formula  symmetry  theory  result
Ca27(SO)(O2)26  #107  r2SCAN  unit cell volume 2015 Å³; number of atoms in the cell 162; volume per atom 12.44 Å³
Co3Ni4Pt  #10  PET-OMat-S (machine-learned potential)  cell volume V 91.89 Å³; number of formula units Z 1
lithium carbodiimide  #139  PET-OMAD-S (machine-learned potential)  unit-cell volume (Z = 2) 116.4 Å³
Hg3ZnSe2Te2  #6  PET-MAD-S 1.6 (machine-learned potential)  volume of the conventional unit cell 245.6 Å³; number of formula units Z 1